Computed values

| Formula | Space group | Functional | Result |
|---|---|---|---|
| SrCu2Zn9 | I41/amd | DFT (r2SCAN) | energy above the ground-state hull 0.0 meV/atom; cohesive energy 2.12 eV/atom; DOS(EF) 0.31 per eV per atom; unrenormalized Sommerfeld coefficient γ0 8.8 mJ/(mol K²); density ρ 7.19 g/cm3 |
| La16Co5Ir3 | Cm | DFT (r2SCAN) | energy above the ground-state hull 86 meV/atom; cohesive energy 4.71 eV/atom; DOS(EF) 0.89 per eV per atom; unrenormalized Sommerfeld coefficient γ0 50.4 mJ/(mol K²); density ρ 6.69 g/cm3; SOC-corrected formation energy -0.203 eV/atom |
| Ba2Au3Zn4In | P-4m2 | DFT (r2SCAN) | energy above the ground-state hull 36 meV/atom; cohesive energy 2.76 eV/atom; DOS(EF) 0.51 per eV per atom; unrenormalized Sommerfeld coefficient γ0 11.9 mJ/(mol K²); density ρ 8.89 g/cm3; SOC-corrected formation energy -0.506 eV/atom |
| ZrCuGa | P63/mmc | DFT (r2SCAN) | energy above the ground-state hull 25 meV/atom; cohesive energy 4.63 eV/atom; DOS(EF) 0.74 per eV per atom; unrenormalized Sommerfeld coefficient γ0 5.25 mJ/(mol K²); density ρ 7.54 g/cm3 |
| Ti2Ir | Cmcm | DFT (r2SCAN) | energy above the ground-state hull 20 meV/atom; cohesive energy 6.26 eV/atom; DOS(EF) 0.60 per eV per atom; unrenormalized Sommerfeld coefficient γ0 4.23 mJ/(mol K²); density ρ 10.48 g/cm3; SOC-corrected formation energy -0.758 eV/atom |
| SrPd2GaAl | P4/nmm | DFT (r2SCAN) | energy above the ground-state hull 43 meV/atom; cohesive energy 4.04 eV/atom; DOS(EF) 0.46 per eV per atom; unrenormalized Sommerfeld coefficient γ0 5.35 mJ/(mol K²); density ρ 6.59 g/cm3 |
| Hf3Zr | P63/mmc | DFT (r2SCAN) | energy above the ground-state hull 17 meV/atom; cohesive energy 6.19 eV/atom; DOS(EF) 0.63 per eV per atom; unrenormalized Sommerfeld coefficient γ0 5.96 mJ/(mol K²); density ρ 11.49 g/cm3; SOC-corrected formation energy 0.005 eV/atom |
| Sn5Te4S | I4/mmm | r²SCAN+rVV10 | energy above the ground-state hull 56 meV/atom; cohesive energy 3.32 eV/atom; DOS(EF) 0.05 per eV per atom; unrenormalized Sommerfeld coefficient γ0 1.1 mJ/(mol K²); density ρ 6.22 g/cm3; SOC-corrected formation energy -0.262 eV/atom |
| ScHf3N4 | Pm-3m | DFT (r2SCAN) | energy above the ground-state hull 7 meV/atom; cohesive energy 7.29 eV/atom; DOS(EF) 0.26 per eV per atom; unrenormalized Sommerfeld coefficient γ0 4.80 mJ/(mol K²); density ρ 11.49 g/cm3; SOC-corrected formation energy -2.002 eV/atom |
| Heusler LiPd2Ge | Fm-3m | DFT (r2SCAN) | energy above the ground-state hull 0.0 meV/atom; cohesive energy 4.00 eV/atom; DOS(EF) 0.41 per eV per atom; unrenormalized Sommerfeld coefficient γ0 3.84 mJ/(mol K²); density ρ 8.88 g/cm3 |
| La8IrAu2C | P-1 | DFT (r2SCAN) | energy above the ground-state hull 75 meV/atom; cohesive energy 4.90 eV/atom; DOS(EF) 0.89 per eV per atom; unrenormalized Sommerfeld coefficient γ0 25.1 mJ/(mol K²); density ρ 7.72 g/cm3; SOC-corrected formation energy -0.482 eV/atom |
| V3Cr3B4 | Amm2 | DFT (r2SCAN) | energy above the ground-state hull 90 meV/atom; cohesive energy 5.47 eV/atom; DOS(EF) 0.42 per eV per atom; unrenormalized Sommerfeld coefficient γ0 9.8 mJ/(mol K²); density ρ 6.31 g/cm3 |
| ScRhZn2 | Pmmn | DFT (r2SCAN) | energy above the ground-state hull 66 meV/atom; cohesive energy 3.71 eV/atom; DOS(EF) 0.45 per eV per atom; unrenormalized Sommerfeld coefficient γ0 4.24 mJ/(mol K²); density ρ 7.60 g/cm3 |
| Ag2MnBr5 | Cm | r²SCAN+U+rVV10 | energy above the ground-state hull 74 meV/atom; DOS(EF) 0.45 per eV per atom; unrenormalized Sommerfeld coefficient γ0 8.48 mJ/(mol K²); density ρ 4.98 g/cm3 |
| Y5Zr | Amm2 | DFT (r2SCAN) | energy above the ground-state hull 85 meV/atom; cohesive energy 4.30 eV/atom; DOS(EF) 1.16 per eV per atom; unrenormalized Sommerfeld coefficient γ0 16.44 mJ/(mol K²); density ρ 4.72 g/cm3 |
| Rb3Cu2AuCl8 | P-3m1 | r²SCAN+rVV10 | energy above the ground-state hull 90 meV/atom; cohesive energy 3.13 eV/atom; DOS(EF) 0.31 per eV per atom; unrenormalized Sommerfeld coefficient γ0 10.1 mJ/(mol K²); density ρ 3.82 g/cm3; SOC-corrected formation energy -1.335 eV/atom |
| CoIrGaAl | P4mm | DFT (r2SCAN) | energy above the ground-state hull 51 meV/atom; cohesive energy 5.13 eV/atom; DOS(EF) 0.24 per eV per atom; unrenormalized Sommerfeld coefficient γ0 2.28 mJ/(mol K²); density ρ 11.47 g/cm3; SOC-corrected formation energy -0.548 eV/atom |
| Sr6RhAu2 | P21/c | DFT (r2SCAN) | energy above the ground-state hull 10 meV/atom; cohesive energy 3.02 eV/atom; DOS(EF) 0.54 per eV per atom; unrenormalized Sommerfeld coefficient γ0 11.52 mJ/(mol K²); density ρ 5.09 g/cm3; SOC-corrected formation energy -0.452 eV/atom |
| Pt8Si | I4/mmm | DFT (r2SCAN) | energy above the ground-state hull 113 meV/atom; cohesive energy 5.72 eV/atom; DOS(EF) 1.06 per eV per atom; unrenormalized Sommerfeld coefficient γ0 22.41 mJ/(mol K²); density ρ 19.64 g/cm3; SOC-corrected formation energy -0.143 eV/atom |
| NbAuZn | I4mm | DFT (r2SCAN) | energy above the ground-state hull 22 meV/atom; cohesive energy 3.97 eV/atom; DOS(EF) 0.32 per eV per atom; unrenormalized Sommerfeld coefficient γ0 2.25 mJ/(mol K²); density ρ 12.11 g/cm3; SOC-corrected formation energy -0.209 eV/atom |
| TaRhAu | Imm2 | DFT (r2SCAN) | energy above the ground-state hull 0.0 meV/atom; cohesive energy 6.00 eV/atom; DOS(EF) 0.41 per eV per atom; unrenormalized Sommerfeld coefficient γ0 2.91 mJ/(mol K²); density ρ 16.43 g/cm3; SOC-corrected formation energy -0.422 eV/atom |
| ZnSc6Se5 | C2/m | DFT (r2SCAN) | energy above the ground-state hull 12 meV/atom; cohesive energy 4.77 eV/atom; DOS(EF) 0.37 per eV per atom; unrenormalized Sommerfeld coefficient γ0 10.3 mJ/(mol K²); density ρ 4.94 g/cm3 |
| IrPd3 | I4/mmm | DFT (r2SCAN) | energy above the ground-state hull 153 meV/atom; cohesive energy 4.70 eV/atom; DOS(EF) 1.47 per eV per atom; unrenormalized Sommerfeld coefficient γ0 13.84 mJ/(mol K²); density ρ 14.51 g/cm3; SOC-corrected formation energy 0.127 eV/atom |
| SnNbTe2 | P-6m2 | r²SCAN+rVV10 | energy above the ground-state hull 115 meV/atom; cohesive energy 4.15 eV/atom; DOS(EF) 0.58 per eV per atom; unrenormalized Sommerfeld coefficient γ0 5.44 mJ/(mol K²); density ρ 6.88 g/cm3; SOC-corrected formation energy -0.332 eV/atom |
| Nb6FePt | Pm-3 | DFT (r2SCAN) | energy above the ground-state hull 21 meV/atom; cohesive energy 6.35 eV/atom; DOS(EF) 0.70 per eV per atom; unrenormalized Sommerfeld coefficient γ0 13.28 mJ/(mol K²); density ρ 9.87 g/cm3; SOC-corrected formation energy -0.241 eV/atom |
| EuNiAl9 | P63/mmc | DFT (r2SCAN) | energy above the ground-state hull 6 meV/atom; cohesive energy 3.85 eV/atom; DOS(EF) 0.33 per eV per atom; unrenormalized Sommerfeld coefficient γ0 8.5 mJ/(mol K²); density ρ 3.88 g/cm3 |
| In5I6 | C2/m | r²SCAN+rVV10 | energy above the ground-state hull 79 meV/atom; cohesive energy 2.46 eV/atom; DOS(EF) 0.34 per eV per atom; unrenormalized Sommerfeld coefficient γ0 8.8 mJ/(mol K²); density ρ 5.05 g/cm3; SOC-corrected formation energy -0.449 eV/atom |
| CaPb2IrO6 | P21/c | DFT (r2SCAN) | energy above the ground-state hull 34 meV/atom; cohesive energy 4.71 eV/atom; DOS(EF) 0.04 per eV per atom; unrenormalized Sommerfeld coefficient γ0 0.9 mJ/(mol K²); density ρ 8.84 g/cm3; SOC-corrected formation energy -1.472 eV/atom |
| Au5Ge | C2 | DFT (r2SCAN) | energy above the ground-state hull 86 meV/atom; cohesive energy 3.41 eV/atom; DOS(EF) 0.27 per eV per atom; unrenormalized Sommerfeld coefficient γ0 3.90 mJ/(mol K²); density ρ 16.6 g/cm3; SOC-corrected formation energy 0.086 eV/atom |
| ScMg3Zn8 | P3m1 | DFT (r2SCAN) | energy above the ground-state hull 0.0 meV/atom; cohesive energy 1.98 eV/atom; DOS(EF) 0.31 per eV per atom; unrenormalized Sommerfeld coefficient γ0 8.8 mJ/(mol K²); density ρ 5.50 g/cm3 |
| Hf4GeC2P | P-6m2 | DFT (r2SCAN) | energy above the ground-state hull 37 meV/atom; cohesive energy 7.05 eV/atom; DOS(EF) 0.29 per eV per atom; unrenormalized Sommerfeld coefficient γ0 5.44 mJ/(mol K²); density ρ 11.26 g/cm3; SOC-corrected formation energy -1.061 eV/atom |
| Pd5Pt5Al2 | C2/m | DFT (r2SCAN) | energy above the ground-state hull 27 meV/atom; cohesive energy 5.14 eV/atom; DOS(EF) 0.70 per eV per atom; unrenormalized Sommerfeld coefficient γ0 19.9 mJ/(mol K²); density ρ 14.62 g/cm3; SOC-corrected formation energy -0.452 eV/atom |